Calculated properties

We ran r2SCAN on SrIn2SnO6 [R-3] and found that its electron Fröhlich coupling constant is 1.65, its electron polaron stabilization energy is 101 meV, its electron-polaron mass m_pol is 0.47 m₀ and its average longitudinal optical (LO) phonon energy is 60 meV.

We ran r2SCAN on SrBi2O4 [I41] and found that its electron Fröhlich coupling constant is 2.88, its electron polaron stabilization energy is 143 meV, its hole Fröhlich parameter α_h is 4.61, its polaron binding energy for holes is 235 meV and its average longitudinal optical (LO) phonon energy is 47 meV.

We ran r2SCAN on ZnRhF5 [C2/c] and found that its electron Fröhlich coupling constant is 4.50, its electron polaron stabilization energy is 168 meV and its average longitudinal optical (LO) phonon energy is 34 meV.

We ran r2SCAN on NdEr3S6 [P21/m] and found that its electron Fröhlich coupling constant is 1.53, its electron polaron stabilization energy is 58 meV, its electron-polaron mass m_pol is 0.95 m₀, its hole Fröhlich parameter α_h is 1.64, its polaron binding energy for holes is 63 meV and its hole-polaron mass m_pol is 1.0 m₀.

When beta-K2Te2 is calculated with r²SCAN+rVV10 and r²SCAN, the electron Fröhlich coupling constant is 1.30, the electron polaron stabilization energy is 21 meV, the electron-polaron mass m_pol is 0.51 m₀, the hole Fröhlich parameter α_h is 1.94, the polaron binding energy for holes is 31 meV and the hole-polaron mass m_pol is 1.6 m₀.

We ran r2SCAN on Na2Ca(SO4)2 [C2/c] and found that its electron Fröhlich coupling constant is 3.70, its electron polaron stabilization energy is 187 meV, its electron-polaron mass m_pol is 1.2 m₀, its hole Fröhlich parameter α_h is 13.8 and its average longitudinal optical (LO) phonon energy is 48 meV.

We ran r2SCAN on LiSbO3 [Pnna] and found that its electron Fröhlich coupling constant is 1.91, its electron polaron stabilization energy is 135 meV, its electron-polaron mass m_pol is 0.63 m₀, its hole Fröhlich parameter α_h is 4.99, its polaron binding energy for holes is 369 meV and its average longitudinal optical (LO) phonon energy is 69 meV.

We ran r2SCAN on Sc2O2Se [P63/mmc] and found that its electron Fröhlich coupling constant is 1.30, its electron polaron stabilization energy is 83 meV, its electron-polaron mass m_pol is 1.0 m₀, its hole Fröhlich parameter α_h is 1.31, its polaron binding energy for holes is 84 meV and its hole-polaron mass m_pol is 1.1 m₀.

When Li4NCl [R-3m] is calculated with r2SCAN, the electron Fröhlich coupling constant is 1.66, the electron polaron stabilization energy is 100 meV, the electron-polaron mass m_pol is 0.61 m₀, the hole Fröhlich parameter α_h is 3.26, the polaron binding energy for holes is 193 meV and the hole-polaron mass m_pol is 4.5 m₀.

When PbTi2O6 [C2/m] is calculated with r2SCAN, the electron Fröhlich coupling constant is 1.45, the electron polaron stabilization energy is 112 meV, the electron-polaron mass m_pol is 0.93 m₀ and the average longitudinal optical (LO) phonon energy is 76 meV.

We ran r2SCAN on PbCl2-type ThS2 [Pnma] and found that its electron Fröhlich coupling constant is 1.51, its electron polaron stabilization energy is 52 meV, its electron-polaron mass m_pol is 1.1 m₀, its hole Fröhlich parameter α_h is 1.29, its polaron binding energy for holes is 44 meV and its hole-polaron mass m_pol is 0.69 m₀.

When In3AlSb4 [P-43m] is calculated with r²SCAN+rVV10 and r²SCAN, the electron Fröhlich coupling constant is 0.045, the electron polaron stabilization energy is 1.1 meV, the electron-polaron mass m_pol is 0.039 m₀, the hole Fröhlich parameter α_h is 0.140, the polaron binding energy for holes is 3.3 meV and the hole-polaron mass m_pol is 0.41 m₀.